{"compound": "rock salt HfN", "method": "HISS+SOC", "density of states within about 0.2 eV of the Fermi energy [states/eV per atom]": 0.248, "mean Fermi velocity ⟨vF⟩ [10⁵ m/s]": 12.79}
{"compound": "Ta4TiRu7", "space_group": "P3m1", "method": "r²SCAN", "volume [Å^3/atom]": 15.7}
{"compound": "Hg2WO4", "space_group": "C2/c", "method": "r²SCAN", "Fröhlich α (electrons)": 2.33, "Eb (electron polaron) [meV]": 92, "electron-polaron mass m_pol [mₑ]": 1.1, "hole Fröhlich parameter αh": 2.00, "polaron binding energy Ep (holes) [meV]": 81, "hole-polaron mass m_pol [mₑ]": 1.0}
{"compound": "NaSr3TaO6", "space_group": "R-3c", "system": "electrons", "method": "HSE06 + SOC", "thermoelectric power at room temperature and a carrier density of 1e+18 cm⁻³ [μV K⁻¹]": -630, "thermoelectric power at room temperature and a carrier density of 1e+19 cm⁻³ [μV K⁻¹]": -432, "thermoelectric power at room temperature and a carrier density of 1e+20 cm⁻³ [μV K⁻¹]": -240, "thermoelectric power at room temperature and a carrier density of 1e+21 cm⁻³ [μV K⁻¹]": -84}
{"compound": "RbNaIn2Br8", "space_group": "I-4m2", "method": "HSE06", "calculated minimum direct energy gap [eV]": 4.07, "calculated band gap with SOC [eV]": 3.94, "calculated Eg^dir (with SOC) [eV]": 3.94}
{"compound": "AgCuSb", "space_group": "F-43m", "system": "-3% (001) biaxial strain", "method": "PBEsol", "frequency of the lowest Γ-point optical mode (negative values denote imaginary frequencies) [cm⁻¹]": 97.51}
{"compound": "Au2Ga2Sn", "space_group": "P63/mmc", "method": "r²SCAN", "incompressibility [GPa]": 88}
{"compound": "Pr5Sn3", "space_group": "P6_3/mcm", "method": "r²SCAN", "electron count per formula unit in the interstitial region": 0.08}
{"compound": "TaCo9Al2", "space_group": "P4/mmm", "method": "r²SCAN", "average atomic basin volume of tantalum from Bader analysis [Å3]": 13.0, "average atomic basin volume of cobalt from Bader analysis [Å3]": 13.0, "average atomic basin volume of aluminum from Bader analysis [Å3]": 5.4}
{"compound": "CaPd6Au5", "space_group": "Immm", "method": "r²SCAN", "real part ε1 of the complex permittivity for 633 nm light": -4.5, "dielectric loss factor ε″ at 633 nm wavelength": 18}
{"compound": "MgSn5Te6", "space_group": "C2/m", "system": "(10-1) surface plane, Te termination above MgSn5Te4", "method": "r2SCAN+rVV10", "surface energy γ [J/m2]": 0.34}
{"compound": "CaPt6B3", "space_group": "Cm", "method": "r²SCAN", "free-carrier plasma frequency [eV]": 3.40, "rms electron group velocity at EF [×10⁵ m/s]": 4.60, "figure of merit ρ0λ [×10⁻¹⁶ Ω m²]": 21.6, "minimum plasma energy ħω_p [eV]": 2.78, "largest principal value of ωp [eV]": 4.36, "ρλ product along the best axis [×10⁻¹⁶ Ω m²]": 13.5}
{"compound": "WSeTe", "space_group": "C2/m", "system": "C2/m site ordering, fraction of unlike pairs = 65%", "method": "r2SCAN+D3(BJ)", "heat of formation [eV/atom]": -0.33}
{"compound": "Sm2Co7B3", "space_group": "P6/mmm", "system": "(10-10) surface plane, CoB3 termination above 8 Co", "method": "r²SCAN", "work function [eV]": 5.04}
{"compound": "HgF2(111) grown on MoSe2(0001)", "method": "r2SCAN+rVV10", "work of separation (WoS) [J/m2]": 0.408, "minimum interfacial distance [angstrom]": 2.85, "interface dipole potential [eV]": 1.30}
{"compound": "Tl4Y3US8", "space_group": "R-3m", "method": "r2SCAN+rVV10 shifted to the HSE06 gap", "long-wavelength index of refraction": 2.72, "clamped-ion dielectric permittivity ε(∞)": 7.42, "refractive index at 589 nm": 2.46, "static electronic birefringence": 0.062, "birefringence at 589 nm": 0.191, "photon energy at which the direct absorption coefficient reaches 1 μm⁻¹ [eV]": 1.27}